At the r²SCAN+rVV10 level, tetragonal CuInSe₂(110) covered by tetragonal PdHg(110) (remark: this method failed a lab check: work of separation) shows a work of separation of 0.89 J/m².
At the r²SCAN+rVV10 level, tetragonal SrAu₂O₄(100) covered by trigonal CaO₂H₂(0001) shows a work of separation of 0.860 J/m², a shortest distance across of 1.63 Å and an interface dipole of -2.36 eV.
According to r²SCAN+rVV10, cubic Ge(111) covered by hexagonal Mg(0001) (remark: this method failed a lab check: work of separation) has a work of separation of 1.57 J/m².
According to r²SCAN+rVV10, I41/a BaMoO4(001) on P4/nmm SrTiN2(001) has a work of separation of 0.83 J/m², a shortest distance across of 2.49 Å and an interface dipole of 1.13 eV.
At the r²SCAN+rVV10 level, tetragonal BaMoO₄(101) covered by orthorhombic PbZrO₃(011) shows a work of separation of 0.88 J/m², a shortest distance across of 2.25 Å and an interface dipole of 1.11 eV.
According to r²SCAN+rVV10, Fm-3m TiC(100) on Fm-3m Rb2O(100) (remark: this method failed a lab check: work of separation) has a work of separation of 0.515 J/m².
According to r²SCAN+rVV10, P42/mnm RuO2(100) on P4/mmm SrNb4O6(001) has a work of separation of 1.95 J/m², a shortest distance across of 2.26 Å and a contact potential of 3.91 eV.
At the r²SCAN+rVV10 level, P-421c Pd4S(001) on Pnna GeAsSe(001) (remark: this method failed a lab check: work of separation) shows a work of separation of 1.69 J/m².
At the r²SCAN+rVV10 level, rock-salt MgO(100) covered by half-Heusler VFeSb(100) shows a work of separation of 1.13 J/m², a shortest distance across of 1.92 Å and an interface dipole of 0.961 eV.
At the r²SCAN+rVV10 level, Cu3Au-type PaIr₃(110) covered by D03 Fe₃Si(110) shows a work of separation of 4.96 J/m², a shortest distance across of 2.49 Å and a contact potential of 0.264 eV.
According to r²SCAN+rVV10, the Li(110)/Re-terminated ReB₂(0001) interface has a work of separation of 2.13 J/m², a work of adhesion (at most twice the metal's surface energy) of 1.10 J/m², a contact angle of 0 degrees and a spacing of 2.36 Å.
At the r²SCAN+rVV10 level, P-AuBr(001) covered by antifluorite K₂S(110) shows a work of separation of 0.249 J/m², a shortest distance across of 3.11 Å and an interface dipole of -0.915 eV.